Task: estimate the PET-OMat-S (machine-learned potential) result for Sn2Fe2OsRuZr2 [P-42m, no. 111].
Answer: volume 16.2 A^3/atom